DFT results

At the r²SCAN level, Rb$_{3}$Cu$_{2}$PdF$_{9}$ [#164] shows a spin polarization ratio at the Fermi level of -100 %.
At the r²SCAN level, Y8MgC4 [C2/m] shows a spin polarization ratio at the Fermi level of 5 %.